Computed values

AgCl2 (space group C2/m, No. 12) | r²SCAN+rVV10 | mean Bader charge on silver atoms 0.83 e | mean Bader charge on chlorine atoms -0.42 e
Sr2Pd2GaAl (space group Ibam) | DFT (r2SCAN) | ħω_p 4.60 eV | rms band velocity at the Fermi level 5.91 ×10⁵ m/s | product of resistivity and mean free path 14.7 ×10⁻¹⁶ Ω m² | smallest principal plasma frequency 2.29 eV | max. plasma freq. 5.41 eV | ρ × λ (best axis) 10.8 ×10⁻¹⁶ Ω m²
m-HfO2, S-Ba pair (SO–BaHf) | PBE0 (remark: Ba_Hf–S_O(+4) may not be converged) | (+4/+2) CTL above the VBM 2.07 eV
SmMgTl (space group P-62m, No. 189), hole-type charge carriers | r²SCAN + spin-orbit coupling (remark: The undoped crystal's own electrons and holes change the coefficient by 10 μV/K or more up to 10²⁰ per cm³ at 300 K, up to 10²⁰ at 600 K and up to 10²¹ at 900 K, and the second set's often at heavier doping and lower temperature too. Those values, of which some even have their sign reversed, hang on the overlap, and on giving electrons and holes the same relaxation time. r2SCAN can close a real gap. In the DFT code and without spin-orbit coupling, HSE06 gives these bands no gap) | S (900 K, doping 1e+18 cm⁻³) -22 μV K⁻¹ | S (900 K, doping 1e+19 cm⁻³) -20 μV K⁻¹ | S (900 K, doping 1e+20 cm⁻³) -9 μV K⁻¹ | S (900 K, doping 1e+21 cm⁻³) 61 μV K⁻¹
HfVS2TeSe, nanosheet | DFT (r2SCAN) | D(E) averaged from about 0.4 eV below to about 0.4 eV above E_F 0.389 states/eV per atom | spin polarization P close to the Fermi level 70.74 % | largest atomic spin magnetic moment 1.485 μ_B | mixing energy relative to isostructural HfVS2Te2 and HfVS2Se2 sheets 0.943 meV per atom
CoGa2Se4 (space group P-3m1) | r²SCAN+rVV10 | principal EFG component V_zz at the Co site 2.29 ×10²¹ V/m² | η of the EFG at Co 0.00 | absolute value of the nuclear quadrupole coupling constant of cobalt 23.2 MHz | highest nuclear quadrupole resonance frequency of cobalt 4.98 MHz | principal EFG component V_zz at the Ga site -5.66 ×10²¹ V/m² | η of the EFG at Ga 0.00
Cd3HgSb4As4 (space group R3m, No. 160) | hybrid DFT (HSE06) | V/N 26 Å^3/atom
NiAuIn (space group Imma, No. 74), +3% uniaxial strain along [010], other dimensions held | hybrid DFT (HSE06) | lowest zone-center optical phonon frequency (negative if imaginary) 30.18 cm-1
Fm-3m YSb(100) deposited on P21 HfZrO4(001) [ferroelectric hafnia (100)] | r²SCAN+rVV10 with HSE06 band edges (remark: this method failed a lab check: a barrier's change between two metals on one substrate) | electron injection barrier 1.11 eV | hole injection barrier 4.61 eV
Sr4CdHgAs4 (space group Cm, No. 8), +0.5% biaxial strain in the (001) plane | DFT (r2SCAN) | lowest zone-center optical phonon frequency (negative if imaginary) 45.64 cm-1
CaAgTeI (space group R-3m, No. 166) | rev-vdW-DF2 | effective mass of electrons 0.25 m_e
GaAl3 (space group I4/mmm, No. 139) | DFT (r2SCAN) | ħω_p 12.18 eV | rms band velocity at the Fermi level 16.0 ×10⁵ m/s | product of resistivity and mean free path 5.49 ×10⁻¹⁶ Ω m² | smallest principal plasma frequency 11.83 eV | max. plasma freq. 12.34 eV | ρ × λ (best axis) 5.38 ×10⁻¹⁶ Ω m²
Pt3Bi on amorphous Al2O3 | DFT (r2SCAN) (remark: a learned potential made the glass; this method failed a lab check: effective work function on HfO₂) | metal gate effective work function 4.486 eV
SrSi6 (space group Cmcm) | DFT (r2SCAN) | C_abs/V of a small sphere in water (400–700 nm) 7.3 μm²/μm³ | C_abs/V of a small sphere in water (700–1350 nm) 4.6 μm²/μm³
RbNiO2 (space group P-1) | DFT (r2SCAN) | computed electronic band gap 1.3 eV
C2/m TaAs2(20-1) on Pca21 HfO2(100) | r²SCAN+rVV10 with HSE06 band edges (remark: this method failed a lab check: a barrier's change between two metals on one substrate) | electron injection barrier 1.81 eV | hole injection barrier 4.23 eV